First-principles data

Crystal & Space group & Method & Remark & Result \\
\hline
Al₂In₃BAs₆ & P3m1, trigonal & MACE-MPA-0 (machine-learned potential) & - & C44 20.20 GPa; Poisson's ratio (Hill) 0.335; HV (empirical estimate) 3.558 GPa; aggregate compressional wave velocity VP 4.453 km s⁻¹; polycrystalline shear wave velocity 2.221 km s⁻¹; Debye temperature derived from elastic moduli 254.1 K \\
Sn8S3Se4Te & R3m & GGA-PBEsol & - & C44 50.92 GPa; Poisson's ratio (Hill) 0.266; aggregate compressional wave velocity VP 4.048 km s⁻¹; polycrystalline shear wave velocity 2.287 km s⁻¹; Debye temperature derived from elastic moduli 256.2 K \\
ordered In₀.₁₂₅Ga₀.₈₇₅ & I4/mmm, tetragonal & PET-OMat-S (machine-learned potential) & doubtful: it relaxed to a cell whose proportions differ from the given one's by over 8% & C44 3.54 GPa; Γ-point frequency of the computational cell's topmost phonon branch 171.2 cm-1; ΔE_mix vs. I4/mmm In and I4/mmm Ga 24.71 meV atom⁻¹; Poisson's ratio (Hill) 0.381; aggregate compressional wave velocity VP 3.165 km s⁻¹; polycrystalline shear wave velocity 1.388 km s⁻¹ \\
Co5NiCu & I4mm & PET-OMat-S (machine-learned potential) & - & C44 127.3 GPa; Poisson's ratio (Hill) 0.286; aggregate compressional wave velocity VP 5.634 km s⁻¹; polycrystalline shear wave velocity 3.082 km s⁻¹; Debye temperature derived from elastic moduli 460.1 K \\
Mg₂CdS₂Se & R3m, rhombohedral & PET-OMAD-S (machine-learned potential) & - & C44 14.43 GPa; Poisson's ratio (Hill) 0.364; aggregate compressional wave velocity VP 4.646 km s⁻¹; polycrystalline shear wave velocity 2.149 km s⁻¹; Debye temperature derived from elastic moduli 248.5 K \\
PtNiFe₂ & P4/mmm, tetragonal & SevenNet-0 (machine-learned potential) & - & C44 67.91 GPa; Poisson's ratio (Hill) 0.343; aggregate compressional wave velocity VP 3.348 km s⁻¹; polycrystalline shear wave velocity 1.636 km s⁻¹; Debye temperature derived from elastic moduli 234.7 K \\
Ag₂NiCo & P6̄m2, hexagonal & EAM (force field) & - & C44 33.68 GPa; Poisson's ratio (Hill) 0.363; aggregate compressional wave velocity VP 4.430 km s⁻¹; polycrystalline shear wave velocity 2.056 km s⁻¹; Debye temperature derived from elastic moduli 283.3 K \\
PbFeCu & P4/nmm, tetragonal & PET-OMat-S (machine-learned potential) & - & C44 36.26 GPa; Poisson's ratio (Hill) 0.329 \\
ZnBe₄Te₅ & I4̄m2, tetragonal & PET-OMat-S+D3(BJ) (machine-learned potential) & - & C44 45.35 GPa; Poisson's ratio (Hill) 0.246; aggregate compressional wave velocity VP 4.444 km s⁻¹; polycrystalline shear wave velocity 2.580 km s⁻¹; Debye temperature derived from elastic moduli 299.8 K \\
ordered Bi₂S₀.₅Se₁.₅Te & R3m, rhombohedral & PET-OMAD-S+D3(BJ) (machine-learned potential) & - & C44 36.00 GPa; Poisson's ratio (Hill) 0.295 \\
AlGa₄Pd & I4/mcm, tetragonal & PET-OMat-S (machine-learned potential) & - & C44 23.45 GPa; Poisson's ratio (Hill) 0.303 \\
WTa₃O₆ & R3, rhombohedral & PET-OMAD-S (machine-learned potential) & - & C44 172.1 GPa; Poisson's ratio (Hill) 0.322; aggregate compressional wave velocity VP 5.652 km s⁻¹; polycrystalline shear wave velocity 2.899 km s⁻¹; Debye temperature derived from elastic moduli 433.1 K \\
ordered Cd₀.₈Zn₀.₂S₀.₈Te₀.₂ & R3m, rhombohedral & GGA-PBEsol & - & C44 13.69 GPa; Poisson's ratio (Hill) 0.366; aggregate compressional wave velocity VP 3.956 km s⁻¹; polycrystalline shear wave velocity 1.817 km s⁻¹; Debye temperature derived from elastic moduli 207.7 K \\
Ga₂CdZr & P4/mmm, tetragonal & SevenNet-l3i5 (machine-learned potential) & - & C44 18.02 GPa; Poisson's ratio (Hill) 0.401; aggregate compressional wave velocity VP 3.948 km s⁻¹; polycrystalline shear wave velocity 1.608 km s⁻¹; Debye temperature derived from elastic moduli 204.6 K \\
Zn₃Ti₂Hf & P4/mmm, tetragonal & PET-OMat-S (machine-learned potential) & - & C44 87.37 GPa; Poisson's ratio (Hill) 0.311 \\
InMoNbC & P3̄m1, trigonal & SevenNet-l3i5 (machine-learned potential) & - & C44 57.85 GPa; Poisson's ratio (Hill) 0.340; aggregate compressional wave velocity VP 5.337 km s⁻¹; polycrystalline shear wave velocity 2.628 km s⁻¹; Debye temperature derived from elastic moduli 351.5 K \\
W2TiAl & P42/mmc & PET-OMAD-S (machine-learned potential) & - & C44 77.67 GPa; Poisson's ratio (Hill) 0.301; aggregate compressional wave velocity VP 5.108 km s⁻¹; polycrystalline shear wave velocity 2.727 km s⁻¹; Debye temperature derived from elastic moduli 365.2 K \\
Bi3O4Br & P4/mmm & MACE-MPA-0 (machine-learned potential) & - & C44 7.30 GPa; Poisson's ratio (Hill) 0.362; aggregate compressional wave velocity VP 3.445 km s⁻¹; polycrystalline shear wave velocity 1.604 km s⁻¹; Debye temperature derived from elastic moduli 201.9 K \\
AlGaLa & P6̄m2, hexagonal & PET-OMat-S (machine-learned potential) & - & C44 54.43 GPa; Poisson's ratio (Hill) 0.195; aggregate compressional wave velocity VP 4.910 km s⁻¹; polycrystalline shear wave velocity 3.022 km s⁻¹; Debye temperature derived from elastic moduli 341.1 K \\
ordered CdS₀.₂₅Se₀.₅Te₀.₂₅ & I4̄, tetragonal & Stillinger-Weber (force field) & - & C44 34.08 GPa; Γ-point frequency of the computational cell's topmost phonon branch 342.8 cm-1; Poisson's ratio (Hill) 0.262; aggregate compressional wave velocity VP 4.043 km s⁻¹; polycrystalline shear wave velocity 2.296 km s⁻¹; Debye temperature derived from elastic moduli 249.0 K \\
Pb₂RuNaO₆ & R3, rhombohedral & MACE-MPA-0 (machine-learned potential) & - & C44 20.95 GPa; Poisson's ratio (Hill) 0.293; aggregate compressional wave velocity VP 3.326 km s⁻¹; polycrystalline shear wave velocity 1.800 km s⁻¹; Debye temperature derived from elastic moduli 245.2 K \\
GaCoRhMn & F4̄3m, cubic & DFT-LDA & - & C44 134.6 GPa; highest spin magnetic moment among all atomic sites 2.942 μ_B; magnetocrystalline anisotropy energy E_MCA (positive favors an easy axis) 0.000 meV atom⁻¹; uniaxial magnetocrystalline anisotropy constant Ku (positive for easy axis) 0.000 MJ/m³; mL (most magnetic element) 0.036 μ_B; Poisson's ratio (Hill) 0.324 \\
SrHOI & P63mc & SevenNet-0 (machine-learned potential) & - & C44 8.28 GPa; Poisson's ratio (Hill) 0.316; aggregate compressional wave velocity VP 3.451 km s⁻¹; polycrystalline shear wave velocity 1.789 km s⁻¹; Debye temperature derived from elastic moduli 208.2 K \\
Ga₂AlLaO₆ & R3̄, rhombohedral & SevenNet-0 (machine-learned potential) & - & C44 38.08 GPa; Poisson's ratio (Hill) 0.317; aggregate compressional wave velocity VP 6.457 km s⁻¹; polycrystalline shear wave velocity 3.342 km s⁻¹; Debye temperature derived from elastic moduli 476.8 K \\
Be₃MgSeTe₃ & R3m, rhombohedral & PET-MAD-S 1.6+D3(BJ) (machine-learned potential) & - & C44 23.49 GPa; Poisson's ratio (Hill) 0.266; aggregate compressional wave velocity VP 4.533 km s⁻¹; polycrystalline shear wave velocity 2.560 km s⁻¹; Debye temperature derived from elastic moduli 297.4 K \\
Bi₂CuFeO₆ & R3, rhombohedral & PET-OMat-S (machine-learned potential) & not the ground state & C44 49.84 GPa; Poisson's ratio (Hill) 0.292; aggregate compressional wave velocity VP 4.532 km s⁻¹; polycrystalline shear wave velocity 2.456 km s⁻¹; Debye temperature derived from elastic moduli 351.8 K \\
TlAsTe₂ & R3m, rhombohedral & GGA-PBEsol & - & C44 23.97 GPa; Poisson's ratio (Hill) 0.282; aggregate compressional wave velocity VP 2.963 km s⁻¹; polycrystalline shear wave velocity 1.633 km s⁻¹; Debye temperature derived from elastic moduli 175.2 K \\
ZnGeO₃ & R32, rhombohedral & SevenNet-l3i5 (machine-learned potential) & - & C44 58.64 GPa; Poisson's ratio (Hill) 0.351; aggregate compressional wave velocity VP 6.565 km s⁻¹; polycrystalline shear wave velocity 3.147 km s⁻¹; Debye temperature derived from elastic moduli 485.1 K \\
Zr4AuAlN2 & P-6m2 & MACE-MPA-0 (machine-learned potential) & - & C44 62.14 GPa; Poisson's ratio (Hill) 0.305; aggregate compressional wave velocity VP 5.358 km s⁻¹; polycrystalline shear wave velocity 2.838 km s⁻¹; Debye temperature derived from elastic moduli 370.5 K \\
PtSnTi₂S₈ & P3m1, trigonal & rVV10 & - & C44 11.56 GPa; Poisson's ratio (Hill) 0.255 \\
Zn₂Os₄HfGe & P4/mmm, tetragonal & MACE-MPA-0 (machine-learned potential) & - & C44 107.2 GPa; Poisson's ratio (Hill) 0.323; aggregate compressional wave velocity VP 4.842 km s⁻¹; polycrystalline shear wave velocity 2.475 km s⁻¹; Debye temperature derived from elastic moduli 336.6 K \\
In3GaAlAs5 & R3m & PET-MAD-S 1.6 (machine-learned potential) & - & C44 26.96 GPa; Poisson's ratio (Hill) 0.285; HV (empirical estimate) 4.512 GPa; aggregate compressional wave velocity VP 4.384 km s⁻¹; polycrystalline shear wave velocity 2.403 km s⁻¹; Debye temperature derived from elastic moduli 268.6 K \\